{"formula": "Cs2SrZn2S4", "sg": "C2/m", "xc": "r2SCAN", "unit cell volume (18 atoms) [Å³]": 507.3, "volume per atom [Å³]": 28.18}
{"formula": "rutile tin dioxide", "xc": "PBE", "unit cell volume [Å³]": 75.46, "number of formula units Z": 2}
{"formula": "BaMnFeF7", "sg": "P21/c", "xc": "r²SCAN+U", "cell volume V (40 atoms) [Å³]": 553.2}
{"formula": "NbWCo4", "sg": "P-6m2", "xc": "r2SCAN", "unit-cell volume [Å³]": 144.6, "number of atoms in the cell": 12}
{"formula": "Ta2NbRh", "sg": "Fm-3m", "xc": "r2SCAN", "cell volume [Å³]": 266.1, "number of formula units Z": 4}
{"formula": "Al2PN", "sg": "P-4m2", "xc": "PBEsol", "unit-cell volume (4 atoms) [Å³]": 59.03}
{"formula": "Ge2BiGaTe5", "sg": "P3m1", "xc": "rev-vdW-DF2", "unit-cell volume (Z = 1) [Å³]": 262.7}
{"formula": "Sc2Mn2Si2C", "sg": "I4/mmm", "xc": "r2SCAN", "unit cell volume [Å³]": 209.4, "number of formula units Z": 2, "volume per atom [Å³]": 14.96}
{"formula": "Ru2PtGa4", "sg": "I4/mmm", "xc": "r2SCAN", "unit cell volume (Z = 2) [Å³]": 196.1}
{"formula": "TbBS3", "sg": "Pna2_1", "xc": "r2SCAN", "unit-cell volume (Z = 4) [Å³]": 385.6}
{"formula": "SrSnN2", "sg": "I-42d", "xc": "PET-OMat-S+D3(BJ) (machine-learned potential)", "unit cell volume [Å³]": 271.5, "number of atoms in the cell": 16}
{"formula": "holmium phosphate (HoPO4)", "sg": "I4_1/amd", "xc": "optB86b-vdW", "volume of the conventional unit cell [Å³]": 284.6, "number of formula units Z": 4}
{"formula": "ZnCoAl4O8", "sg": "F-43m", "xc": "r²SCAN+U", "unit cell volume [Å³]": 530.3, "number of atoms in the cell": 56}
{"formula": "CoPdSi2", "sg": "P21", "xc": "PET-OMat-S (machine-learned potential)", "conventional cell volume (Z = 2) [Å³]": 100.7}
{"formula": "AlB2-type scandium diboride", "xc": "r²SCANh", "unit cell volume (Z = 1) [Å³]": 30.06}
{"formula": "Ti3Se2S4", "sg": "C2/m", "xc": "r2SCAN", "volume of the conventional unit cell [Å³]": 384.3, "number of atoms in the cell": 18, "volume per atom [Å³]": 21.35}
{"formula": "Pt4AgHg3", "sg": "I4/mmm", "xc": "r2SCAN", "conventional cell volume (16 atoms) [Å³]": 275.2}
{"formula": "HNiS2", "sg": "Pmn2_1", "xc": "rev-vdW-DF2", "cell volume V (Z = 2) [Å³]": 115.3}
{"formula": "Ba6Al4(B6O13)(B6O14)(BO3)2", "sg": "P-1", "xc": "HSE06", "volume of the conventional unit cell (114 atoms) [Å³]": 1440}
{"formula": "luzonite AlGa3As4", "sg": "P-43m", "xc": "GFN1-xTB (tight binding)", "cell volume [Å³]": 187.1, "number of formula units Z": 1, "volume per atom [Å³]": 23.39}
{"formula": "ferruccite (sodium fluoroborate)", "sg": "Cmcm", "xc": "BLYP", "conventional cell volume (Z = 4) [Å³]": 313.2}
{"formula": "HfHgSe2", "sg": "R-3m", "xc": "PBE0", "unit cell volume (hexagonal axes) [Å³]": 398.4, "number of formula units Z": 3}
{"formula": "Sr3Te4O11", "sg": "P-1", "xc": "r2SCAN", "volume of the conventional unit cell (Z = 2) [Å³]": 604.1}
{"formula": "SiGe", "sg": "P-3m1", "xc": "revPBE", "unit cell volume [Å³]": 269.2, "number of formula units Z": 6, "volume per atom [Å³]": 22.43}
{"formula": "In2GaPSb2", "sg": "P3m1", "xc": "PW91", "unit cell volume [Å³]": 188.1, "number of atoms in the cell": 6}
{"formula": "Mg2Zr6Pt", "sg": "I4/mmm", "xc": "PBE", "unit cell volume (Z = 2) [Å³]": 398.5}
{"formula": "TaCoB3", "sg": "Cmcm", "xc": "r2SCAN", "unit cell volume (20 atoms) [Å³]": 172.0, "volume per atom [Å³]": 8.600}
{"formula": "ScRh3", "sg": "P6_3/mmc", "xc": "OFR2", "unit-cell volume [Å³]": 117.6, "number of formula units Z": 2}
{"formula": "NbNi", "sg": "P4/nmm", "xc": "r2SCAN", "unit cell volume [Å³]": 57.54, "number of atoms in the cell": 4}
{"formula": "ruthenium aluminide (RuAl)", "sg": "P4/mmm", "xc": "PET-OMAD-S (machine-learned potential)", "volume of the unit cell (Z = 1) [Å³]": 26.31}
{"formula": "TiMo5", "sg": "P4/mmm", "xc": "EAM (force field)", "cell volume V [Å³]": 95.05, "number of atoms in the cell": 6, "volume per atom [Å³]": 15.84}
{"formula": "ordered In0.25Ga0.75N", "sg": "Amm2", "xc": "PET-OMAD-S (machine-learned potential)", "volume of the conventional unit cell [Å³]": 198.3, "number of atoms in the cell": 16, "volume per atom [Å³]": 12.39}